- FrRb2Au3Sb2 [R-3m]: r2SCAN+rVV10 electrons per atom (filled shells, Sb 5p) 4.2, band centre from the valence band top (filled shells, Sb 5p) -1.72 eV
- (010) monoclinic NbCuO3 surface [C2/m]: PBEsol surface energy 0.73 J/m²
- tetragonal InVSc2N [P4/mmm]: r2SCAN largest spin moment within a sphere 1.71 μB
- tetragonal AuMnZr2 [P4/mmm]: r2SCAN unscreened plasma energy of free electrons 4.90 eV, least unscreened plasma energy over polarisations 4.80 eV, lowest plasmon 13.75 eV, plasmonic quality −ε1/ε2 at 633 nm 0.18, sunlight absorbed by an opaque piece 41 %, daylight through a 10 nm film 26 %
- hexagonal AlCu2Ag [P-6m2]: r2SCAN energy of formation -0.03 eV per atom
- rhombohedral Sc8Ge3SbTe4 [R-3m]: r2SCAN (remark: metallic, and in good metals electrons carry most of the heat) bulk over shear modulus 1.56, longitudinal sound speed 5.02 km/s, transverse sound speed 2.95 km/s, mean sound speed 3.27 km/s, Debye temperature 338 K, minimum lattice thermal conductivity 0.73 W/(m K)
- rhombohedral Ge4SF6 [R3]: LDA volume 15.5 Å³ per atom
- rhombohedral ordered Sn0.4Ge0.2Si0.4 [R-3m], (0001) in-plane biaxial strain of -0.8%: r2SCAN density of states within about 0.2 eV of the Fermi level 0.104 states/eV per atom, energy relative to the unstrained cell 1.459 meV/atom, mean in-plane stress, positive in tension -1.079 GPa
- rhombohedral NdOF [R-3m], electron transport: HSE06 highest power factor over relaxation time (300 K) 18 ×10¹⁰ W/(m K² s), highest power factor over relaxation time (600 K) 33 ×10¹⁰ W/(m K² s), highest power factor over relaxation time (900 K) 44 ×10¹⁰ W/(m K² s)
- orthorhombic ordered Rb0.5Li0.5BH4 [Cmc2_1]: r2SCAN shifted to the HSE06 gap refractive index at 589 nm (along a) 1.59, refractive index at 589 nm (along b) 1.57, refractive index at 589 nm (along c) 1.58
- rhombohedral CoZn2F6 [R3]: r2SCAN+U shifted to the HSE06 gap refractive index at long wavelengths 1.51, electronic permittivity 2.28, refractive index at 589 nm 1.52, birefringence at long wavelengths 0.010, birefringence at 589 nm 0.011, Abbe number 67
- tetragonal BiBa4Te2I [I4/mmm]: PBEsol bulk modulus 28 GPa